Computed values

With vdW-DF-C09, we obtain for CuInIrTa [F-43m, No. 216] a unit cell volume (16 atoms) of 253.3 Å³.